Calculated properties

antimony thiophosphate (SbPS4) [P-1, triclinic] by DD-RSH-CAM with r2SCAN's spin-orbit coupling → calculated bandgap 3.2 eV
zinc tin oxide Zn4SnO5 [P21, monoclinic] by r2SCAN+rVV10 → calculated E_g^dir 1.75 eV
In0.375Al0.625As0.125P0.875/AlAs interface on Al0.125Ga0.875As(001) by HSE06 with spin–orbit coupling → CBM of AlAs relative to In0.375Al0.625As0.125P0.875 0.040 eV, VBM of In0.375Al0.625As0.125P0.875 relative to AlAs -0.177 eV, calculated bandgap of In0.375Al0.625As0.125P0.875 2.111 eV, calculated bandgap of AlAs 1.974 eV
Tl3In3CrBr8 [C2/m] by r2SCAN+U+rVV10 → mean Tl Bader volume 32.9 Å3, mean In Bader volume 31.8 Å3, mean Cr Bader volume 13.2 Å3, mean Br Bader volume 37.5 Å3
magnesium tellurite (MgTeO3) [Pnma, orthorhombic] by r2SCAN → avg. Bader charge (Mg) 1.77 e, avg. Bader charge (Te) 2.32 e, avg. Bader charge (O) -1.36 e
Sn4Cd2STe5 [P3m1, trigonal] by r2SCAN → DOS near E_F (about ±0.4 eV) 0.137 states/eV per atom
Ca2Pd4GaGe3 [P-4m2] by r2SCAN → electric field gradient V_zz at Ca 0.76 ×10²¹ V/m², Ca quadrupolar asymmetry parameter η_Q 0.47, magnitude of e²qQ/h at the Ca site 0.752 MHz, highest nuclear quadrupole resonance frequency of calcium 0.158 MHz, electric field gradient V_zz at Ga -4.30 ×10²¹ V/m², Ga quadrupolar asymmetry parameter η_Q 0.00
LiTaSeS [P63mc, hexagonal] by r2SCAN → number of electrons in occupied 5d states per Ta atom 4.1, occupied Ta 5d band center relative to the valence band maximum -3.59 eV, number of electrons in occupied 4p states per Se atom 4.6, occupied Se 4p band center relative to the valence band maximum -4.56 eV, number of electrons in occupied 3p states per S atom 4.7, occupied S 3p band center relative to the valence band maximum -5.02 eV
Sr-Ag-Ga compound Sr2Ag12Ga5 [R-3m, rhombohedral] by r2SCAN → ρλ along the worst axis 22.6 ×10⁻¹⁶ Ω m²
platinum vanadium selenide PtVSe5 [Cmcm, orthorhombic] by r2SCAN+rVV10 → mean Pt Bader volume 17.7 Å3, mean V Bader volume 9.3 Å3, mean Se Bader volume 24.5 Å3
Ca2Cd2AsS2Cl [Imm2, orthorhombic] by PET-MAD-S 1.6 (machine-learned potential) → formation energy -1.5 eV per atom
potassium calcium arsenide KCaAs [P4/nmm, tetragonal] by PBEsol → lowest optical phonon frequency at Γ (imaginary shown as negative) 49.26 cm⁻¹, mean high-frequency relative permittivity 5.915, zero-frequency electronic refractive index (directional average) 2.432
cobalt aluminum silicide Co2AlSi [Immm, orthorhombic] by HSE12s → net spin moment 0.4 μ_B/atom
MnCu4Au5 [P4/mmm] by r2SCAN → imaginary part of the dielectric constant due to interband transitions at 0.5 eV 65, imaginary part of the dielectric constant due to interband transitions at 0.75 eV 28, imaginary part of the dielectric constant due to interband transitions at 1 eV 15, imaginary part of the dielectric constant due to interband transitions at 1.25 eV 7.7, imaginary part of the dielectric constant due to interband transitions at 1.5 eV 5.7, imaginary part of the dielectric constant due to interband transitions at 2 eV 7.4
W-Cr compound W4Cr9 [R-3m, rhombohedral] by r2SCAN → formation energy 0.3 eV per atom
Rb4AuICl2 [P2/m, monoclinic] by r2SCAN+rVV10 → hole effective mass along the b axis 1.2 m₀, hole effective mass along the a axis 6.1 m₀
Pd-Cu compound Pd5Cu7 [C2/m, monoclinic] by r2SCAN → mean Pd Bader volume 15.4 Å3, mean Cu Bader volume 11.4 Å3
Na2Ni(SeO4)2·2H2O [P-1], at 300 K by r2SCAN+U → κ_ph ∥ a 2.8 W/m-K, lattice thermal conductivity along the b axis 2.1 W/m-K, κ_ph ∥ c 1.5 W/m-K
HfCo2Ni2Al3 [P-4m2] by PBEsol → DOS near E_F (about ±0.2 eV) 0.739 states/eV per atom
Ni5Co2SiGe3 [P3m1, trigonal] by TM → calculated bandgap 0.0 eV
anatase (titania), +2.25% [001]/[110] shear strain by GFN1-xTB (tight binding) → strain energy per atom 0.618 meV atom⁻¹, shear component of the stress tensor 0.929 GPa
CdMnH2F8 [C2/m, monoclinic] by r2SCAN+U+rVV10 → formation energy -2.2 eV per atom
CuMgPu2O8 [Cmmm] by r2SCAN+U → largest on-site spin moment (sphere-integrated) 1.95 μB
cesium barium scandium bromide CsBaScBr6 [P-31c, trigonal] by r2SCAN+rVV10 → formation energy relative to the convex hull 100 meV atom⁻¹, energy of cohesion 3.91 eV per atom, calculated density 3.58 g/cm3